Computed values

Formula & Space group & Case & Method & Result \\
\hline
Th$_5$GeSe$_4$ & Immm & - & r2SCAN+rVV10 & interband ε$_2$ at 0.5 eV 58; interband ε$_2$ at 0.75 eV 48; interband ε$_2$ at 1 eV 25; interband ε$_2$ at 1.25 eV 13; interband ε$_2$ at 1.5 eV 8.3; interband ε$_2$ at 2 eV 5.5 \\
CaSmCuO$_3$Cl & P4/nmm & - & r2SCAN+U & Ca-site V$_{zz}$ 0.37 ×10²¹ V/m²; electric field gradient asymmetry η at the calcium nucleus 0.00; Ca quadrupolar coupling magnitude 0.368 MHz; highest-frequency Ca NQR line 0.079 MHz; Cu-site V$_{zz}$ -7.68 ×10²¹ V/m²; electric field gradient asymmetry η at the copper nucleus 0.00 \\
GaBAs2 & Fmm2 & neutral As-on-Ga antisite (site 2 of 2), 32-atom cell & DSH & theoretical max. energy gap near E$_F$ 0.817 eV; theoretical HOMO-LUMO gap 0.817 eV \\
ZnMoN2 & P63mc & +2% biaxial strain in the (10-10) plane & DFT (r2SCAN) & lowest optical-branch frequency at the BZ center (negative for an imaginary mode) 63.22 cm⁻¹ \\